| crystal | space group | method | result |
|---|---|---|---|
| RuMoNbTi | F4̄3m, No. 216 | SevenNet-0 (machine-learned potential) | unit cell volume 253.8 Å³; number of atoms in the cell 16 |
| LiK₇Te | P6̄m2, No. 187 | DFT (r2SCAN) | volume of the conventional unit cell (9 atoms) 556.5 Å³ |
| MnRe₂B₂ | P4/mbm, No. 127 | DFT (PBE) | unit-cell volume (10 atoms) 102.5 Å³ |
| Cu₃TaTi₂ | P2/m, No. 10 | MS1 | cell volume (Z = 1) 85.37 Å³ |